DFT results

According to r2SCAN+U, FeCr2TiO6 [P1] has a unit cell volume of 101.2 Å³, a number of atoms in the cell of 10 and a volume per atom of 10.12 Å³. At the PBEsol level, LaBiFe2O6 [R32] shows a cell volume (hexagonal axes) of 339.0 Å³, a number of atoms in the cell of 30 and a volume per atom of 11.30 Å³. According to PET-MAD-S 1.6 (machine-learned potential), orthorhombic V5Pd [Cmmm, No. 65] has a unit cell volume of 162.2 Å³ and a number of atoms in the cell of 12. According to PBEsol, triclinic Hg2SnGeAsP3 [P1, No. 1] has a unit cell volume (8 atoms) of 194.0 Å³. At the r2SCAN level, orthorhombic Ta12Mo2Ni5 [F222, No. 22] shows a volume of the unit cell of 1205 Å³ and a number of formula units Z of 4. According to PBEsol, tetragonal LaSb2O4I [P4/mmm, No. 123] has a unit-cell volume of 143.1 Å³ and a number of atoms in the cell of 8. According to r2SCAN, tetragonal MnAu4Al2 [I4/mmm, No. 139] has a unit cell volume of 243.6 Å³ and a number of atoms in the cell of 14. According to r2SCAN+rVV10, orthorhombic Sc2Ni2Zn [Immm, No. 71] has a conventional cell volume of 154.9 Å³, a number of atoms in the cell of 10 and a volume per atom of 15.49 Å³.